Calculated properties

## D019 Mn3Ge, biaxially strained by +1.2% in the (11-20) plane
r²SCAN results
lowest zone-centre optic mode frequency (negative when imaginary): 111.8 cm⁻¹

## 1T-ZrS2 (P-3m1), point defect Zr_i
r²SCAN+rVV10 with HSE06 band edges results
remark: further charges may be stable
(4+/+) charge transition level above the VBM: 1.63 eV
(4+/+) charge transition level below the CBM: 0.05 eV